Computed values

Formula  Symmetry  Case  Theory  Remark  Calculated bandgap energy [eV]  experimental value
(100)-oriented SrPdAgSi$_{2}$ surface  I-4m2  d$_{slab}$ = 8.7 Å  DFT-LDA  -  0.0  -
SrMg$_{5}$Pb$_{2}$O  Cm  -  hybrid DFT (HSE06)  -  0.0  -
HgP$_{2}$  P6$_{3}$/mmc  -  GW (G₀W₀@r2SCAN)  -  0.8  -
Ni$_{12}$Pd$_{2}$Si$_{7}$  P-6  -  hybrid DFT (HSE06)  -  0.0  -
Ca$_{3}$Ag$_{2}$AsP$_{3}$  Cm  -  DFT (PBEsol)  -  0.0  -
Be$_{3}$Zn$_{2}$SeTe$_{4}$  R3m  uniaxial [11-20] strain of -2.25%, laterally clamped  SG4  -  1.1  -
ZnInPSe  R3m  -  DFT-LDA  -  0.6  -
PdF4  Fdd2  +2.4% biaxial strain in the (001) plane  HISS  -  3.9  -
Ag$_{16}$PbMg$_{8}$Si$_{7}$Se$_{32}$  P-42m  -  HSEsol  -  1.2  -
TlYS$_{2}$  P6$_{3}$/mmc  -  hybrid DFT (HSE06)  -  2.1  -
CdSiSbAs  I2$_{1}$2$_{1}$2$_{1}$  -  mBEEF  -  0.6  -
NdTiTe$_{3}$  Pnma  -  HSE06+D3  4f levels left out  0.0  -
8H-zinc sulfide  -  -  DD-RSH-CAM  -  4.1  band gap = 3.83 eV (8H)
(100)-oriented Ti$_{2}$Ru surface  I4/mmm  d$_{slab}$ = 6.1 Å  DFT (r2SCAN)  -  0.0  -
Cu$_{2}$BeGeS$_{4}$  I-4  -  hybrid DFT (HSE06)  -  2.2  -
UCa₂K₃Te₆  C2/m, #12  -  r2SCAN+rVV10  -  1.1  -
NaBaScBr$_{6}$  P-31c  -  hybrid DFT (HSE06)  -  4.7  -
La$_{3}$O$_{2}$Se$_{2}$  C2/m  -  hybrid DFT (HSE06)  -  0.0  -
ScPdAg$_{2}$  F-43m  -  DFT (r2SCAN)  -  0.0  -
CaCuZnTa$_{2}$N$_{5}$  Cc  -  hybrid DFT (HSE06)  -  2.8  -
TlSe-type thallium monosulfide  -  geometry from r2SCAN plus rVV10 nonlocal correlation  PBEsol-1/2  -  0.9  band gap = 0.9 eV
YPu$_{3}$N$_{4}$  Cmmm  -  DFT (r2SCAN)  -  0.0  -
(110)-oriented Ti$_{5}$Mo$_{3}$ surface  P4/mmm  d$_{slab}$ = 11.2 Å  DFT (PBEsol)  -  0.0  bulk Ti0.625Mo0.375 (alloy, bcc, Im-3m): band gap = 0 eV (a metal, no gap)
Ru$_{2}$RhPt  P2/m  -  hybrid DFT (HSE06)  -  0.0  -